Calculated properties

half-Heusler TiCoSb in F-43m, Sn on Sb's site by r²SCAN with HSE06 band edges → transition level above valence band (0/-1) 0.03 eV, transition level below conduction band (0/-1) 1.38 eV
cubic Sr$_{12}$Ag$_{6}$Al in No. 204 by r2SCAN meta-GGA → bulk modulus 20 GPa
hexagonal La$_{3}$RhIn$_{3}$Sn$_{2}$ in No. 189 by PBEsol with spin–orbit coupling → plasma energy 2.4 eV, root mean square Fermi speed 0.43 ×10⁶ m/s, coupling weighted logarithmic mean phonon energy 13 meV, coupling weighted root mean square phonon energy 14 meV, lambda times mean square phonon energy 39 meV², phonon energy below which half of lambda lies 13 meV
baddeleyite-type titanium dioxide, Ga substitutional on Ti (Ga$_{Ti}$) by r²SCAN with HSE06 band edges → emission width at 300 K (electron capture at charge 0) 0.55 eV
hexagonal Mg$_{3}$Y$_{3}$PtSi$_{2}$ in No. 189 by SCAN (remark: doubtful: it includes the strain energy of another functional's geometry) → formation energy -0.9 eV/atom
Tutton salt Cs$_{2}$Ni(SO$_{4}$)$_{2}$·6H$_{2}$O by r²SCAN+U → effective density of valence states at 300 K 4.1e+20 per cm³, distance to the next valence band of its spin 0.00 eV, distance to the valence top of the other spin 0.10 eV
monoclinic La$_{6}$Sb$_{2}$TeSe$_{3}$ in No. 12 by r²SCAN+rVV10 → bulk modulus 66 GPa
monoclinic Mg$_{6}$Pd$_{3}$Sn in No. 15 by r2SCAN meta-GGA → volume 19 Å³/atom
orthorhombic Ca$_{2}$HfO$_{4}$ in No. 55 by r2SCAN meta-GGA → mean linear thermal expansion (1000 K) 11.6 ppm/K, mean linear thermal expansion (1300 K) 11.7 ppm/K
monoclinic CsRbMnCl$_{4}$ in No. 11 by r²SCAN+U+rVV10 → electron mass (along b) 0.51 m_e, electron mass (at 17° from [101]) 0.54 m_e, electron mass (at 8° from [10−1]) 0.63 m_e
Pt$_{2}$Ga$_{3}$/AlGaSb$_{2}$(110) by r2SCAN meta-GGA → interface energy 0.51 J/m²
monoclinic Ca$_{2}$Sn$_{3}$O$_{8}$ (001) surface in No. 12, top layer Ca, then 2 O, from the bulk band edges by r2SCAN meta-GGA → surface electron affinity 2.6 eV
monoclinic AgAu$_{4}$ in No. 12 by r2SCAN meta-GGA → mean Bader charge (Ag) 0.27 e, mean Bader charge (Au) -0.07 e
rhombohedral Zr$_{2}$TiMoC$_{4}$ in No. 160, P substitutional on C (P$_{C}$) (next to 3 Mo and 3 Zr), substituted fraction x = 1/16 by DFT (PBEsol) (remark: doubtful: the cell, or its vacuum, may be too small for this result) → density of states within about 0.4 eV of the Fermi level 0.216 states/eV per atom
2H-LiTaSe$_{2}$ in No. 194 by r2SCAN meta-GGA → bulk over shear modulus 1.43, longitudinal sound speed 4.28 km/s, transverse sound speed 2.57 km/s, mean sound speed 2.85 km/s, Debye temperature 323 K, minimum lattice thermal conductivity 0.76 W/(m K)
tetragonal potassium tetrabromopalladate(II) in No. 123 by r²SCAN with spin–orbit coupling (remark: The undoped crystal's own electrons and holes change the coefficient by 10 μV/K or more up to 10¹⁸ per cm³ at 900 K, and the second set's often at heavier doping and lower temperature too. Those values hang on the gap, and on giving electrons and holes the same relaxation time. r2SCAN usually makes a gap too narrow. HSE06 gives these bands a gap of 2.42 eV) → undoped conductivity over relaxation time (a, 900 K) 0.0068 ×10¹⁸ per Ω m s, undoped conductivity over relaxation time (c, 900 K) 0.0019 ×10¹⁸ per Ω m s
Gd$_{3}$NbO$_{7}$(111) [Cmcm]/In$_{2}$Ge$_{2}$O$_{7}$(010) [C2/m] by r²SCAN+rVV10 → work of separation 2.06 J/m², shortest distance across 2.08 Å
CaSn$_{0.5}$Zr$_{0.5}$O$_{3}$ in No. 62, randomly mixed alloy by r2SCAN meta-GGA → mean nearest neighbour distances (Sn–O) 2.07 Å, mean nearest neighbour distances (Zr–O) 2.09 Å
TiRuCoAl in F-43m by SevenNet-0 (machine-learned potential) → formation energy -0.8 eV/atom
trigonal Cu$_{2}$ScInO$_{4}$ in No. 164, Mg substitutional on Sc (Mg$_{Sc}$) by r²SCAN with HSE06 band edges (remark: further charges may be stable) → unpaired electrons (charge 0) 1, unpaired electrons (charge -1) 0.00
Zr(10$\bar{1}$0) [P6$_{3}$/mmc]/Ni$_{3}$Sn$_{4}$(100) [C2/m] by r²SCAN+rVV10 → shortest distance across 2.49 Å
shandite-type Ni$_{3}$Pb$_{2}$Se$_{2}$ in No. 166 by r2SCAN meta-GGA → colour CIELAB (L*) 76, colour CIELAB (a*) -2, colour CIELAB (b*) 0.00, colour CIELAB (C*) 2
cubic MoZn$_{7}$ in No. 225 by r2SCAN meta-GGA → volume 14 Å³/atom
cubic Sc$_{4}$CoZn in No. 216 by r2SCAN meta-GGA → log moment slope with log volume 10.5, hydrostatic bulk modulus 75.6 GPa
rhombohedral Al$_{7}$As$_{5}$Sb$_{2}$ in No. 160, P = 1.5 GPa by DFT (PBEsol) → lowest optical phonon at the zone centre (negative if imaginary) 33.19 cm⁻¹
orthorhombic La$_{2}$Mg$_{4}$PtAg in No. 38 by r2SCAN meta-GGA → shear modulus 26.2 GPa, Young's modulus 67.9 GPa, Poisson ratio 0.29, density 5.77 g/cm³, hydrostatic bulk modulus 54.6 GPa, universal anisotropy index 1.0
brannerite-type CdV2O6 in C2/m by HSE06 hybrid DFT → electronic permittivity 4.87, refractive index 2.21, birefringence 0.265, reflectance below the gap 0.142, electronic polarisability 14.4 Å³ per formula unit
KLiBaF4 in Cmcm by r2SCAN meta-GGA → field gradient Vzz (K) 0.58 ×10²¹ V/m², field gradient's asymmetry (K) 0.96, quadrupole coupling size (K) 0.844 MHz, highest NQR line (K) 0.482 MHz, field gradient Vzz (Li) 0.151 ×10²¹ V/m², field gradient's asymmetry (Li) 0.13
Zr$_{9}$S$_{2}$(101) [I4$_{1}$/amd]/Cu(110) [Fm$\bar{3}$m], coincidence cell 2 by r²SCAN+rVV10 → work of separation 3.33 J/m², shortest distance across 2.55 Å, contact potential -0.995 eV
Ti2Pd2SnGe in Pm by r2SCAN meta-GGA → mean Bader charge (Ti) 1.49 e, mean Bader charge (Pd) -1.34 e, mean Bader charge (Sn) -0.03 e, mean Bader charge (Ge) -0.27 e
Ba4Cu3O6Se in Im-3m by r2SCAN meta-GGA → mean Bader charge (Ba) 1.49 e, mean Bader charge (Cu) 0.96 e, mean Bader charge (O) -1.24 e, mean Bader charge (Se) -1.39 e
tin dioxide, interstitial Ni (Ni$_{i}$) diffusion, rutile, charge state +2, unpaired electrons: 2 by r2SCAN meta-GGA (remark: By the program's test, r2SCAN's top is a crossing of two electronic states, and not a smooth saddle; this method missed its lab check) → migration barrier (along [0 0 1]) 0.88 eV